DFT results

SevenNet-l3i5 (machine-learned potential) predicts that Sc4Ir3 in R-3m has a unit cell volume (hexagonal axes) of 406.4 Å³ and a number of formula units Z of 3.
DFT-r2SCAN predicts that Er6MnTe2 in P-62m, no. 189 has a unit cell volume (Z = 1) of 237.9 Å³.
PET-OMAD-S (machine-learned potential) predicts that CuMgS2 in C2/m, no. 12 has a cell volume (Z = 2) of 136.3 Å³ and a volume per atom of 17.04 Å³.
DFT-PBEsol gives TiIrCdAl in F-43m, no. 216 a conventional cell volume (Z = 4) of 248.0 Å³.
SCAN+rVV10 predicts that cinnabar (HgS) in P3221 has a cell volume of 146.5 Å³ and a number of formula units Z of 3.
DFT-r2SCAN gives scotlandite (PbSO3) a volume of the unit cell of 147.3 Å³ and a number of atoms in the cell of 10.
optB86b-vdW predicts that Zr6WSb2 in P-62m, no. 189 has a volume of the unit cell of 196.6 Å³ and a number of atoms in the cell of 9.
DFT-PBEsol gives Mn2SeTe in P3m1, no. 156 (remark: not the ground state) a volume of the unit cell of 109.8 Å³ and a number of atoms in the cell of 4.
GFN1-xTB (tight binding) gives NbRu3O8 in R-3, no. 148 a unit cell volume (hexagonal axes, Z = 3) of 355.1 Å³.
DFT-PBEsol predicts that HfZrSiP in R3m, no. 160 has a unit cell volume (hexagonal axes, Z = 3) of 221.3 Å³ and a volume per atom of 18.44 Å³.
MACE-MPA-0 (machine-learned potential) predicts that TaNbS5 in P2/m, no. 10 has a cell volume (14 atoms) of 371.1 Å³ and a volume per atom of 26.51 Å³.
DFT-r2SCAN gives SrCuSi3 in I4mm, no. 107 a cell volume of 179.2 Å³ and a number of formula units Z of 2.
DFT-PBE gives monoclinic KCrF3 a unit cell volume (20 atoms) of 304.8 Å³ and a volume per atom of 15.24 Å³.
DFT-r2SCAN gives LiMnIO6 in R-3, no. 148 a volume of the unit cell (hexagonal axes) of 635.6 Å³ and a number of formula units Z of 6.
DFT-r2SCAN gives TiCu5Zn6 in Immm a unit cell volume of 311.8 Å³ and a number of atoms in the cell of 24.
DFT-r2SCAN gives Ge7Te8 in Fm-3m, no. 225 a unit cell volume (Z = 4) of 1627 Å³.
DFT-r2SCAN gives MgGeS2 in P4/mmm, no. 123 a unit cell volume (4 atoms) of 74.38 Å³.
DFT-PBE predicts that calcite-type GaBO3 has a conventional cell volume (hexagonal axes, Z = 6) of 268.2 Å³ and a volume per atom of 8.939 Å³.
vdW-DF gives SnGeSe2 in Pmn21 a unit-cell volume of 242.2 Å³ and a number of atoms in the cell of 8.
r²SCAN+U predicts that Cs3FeO(PO4) in Ama2, no. 40 has a conventional cell volume (40 atoms) of 871.6 Å³.
DFT-PBEsol predicts that Zr4NiPd in P4/mmm has a volume of the unit cell (Z = 1) of 112.1 Å³.
HISS predicts that Ba3NP in P6_3/mmc, no. 194 has a volume of the unit cell (10 atoms) of 292.9 Å³.
r²SCAN+D3 predicts that NaCl-type SrSe has a conventional cell volume (Z = 4) of 242.6 Å³.
HISS+SOC gives Ti6PdSb2 in P-62m, no. 189 a unit cell volume (9 atoms) of 158.0 Å³ and a volume per atom of 17.56 Å³.
r²SCAN+rVV10 gives Hg2BeTe3 in Cmc2_1, no. 36 a conventional cell volume of 715.9 Å³ and a number of atoms in the cell of 24.
DFT-r2SCAN gives CdBr3 in C2, no. 5 (remark: doubtful: it relaxed to a cell whose proportions differ from the given one's by over 8%) a conventional cell volume of 562.0 Å³ and a number of formula units Z of 4.
vdW-DF-cx gives NiSi in C2/m, no. 12 a unit cell volume of 100.4 Å³ and a number of formula units Z of 4.
DFT-r2SCAN predicts that NaFeGeO4 in Pnma, no. 62 has a conventional cell volume (28 atoms) of 282.8 Å³ and a volume per atom of 10.10 Å³.
DFT (LDA) gives HfS2O6 in P-3m1, no. 164 a unit-cell volume of 125.8 Å³, a number of formula units Z of 1 and a volume per atom of 13.98 Å³.
r²SCAN+rVV10 gives LiBS2 in I-42d, no. 122 a volume of the conventional unit cell (16 atoms) of 233.9 Å³ and a volume per atom of 14.62 Å³.
DFT-r2SCAN gives La2Be2O5 in C2/c, no. 15 a cell volume of 411.5 Å³ and a number of atoms in the cell of 36.
SOGGA predicts that SnSiC in P-3m1, no. 164 has a volume of the unit cell (6 atoms) of 104.9 Å³.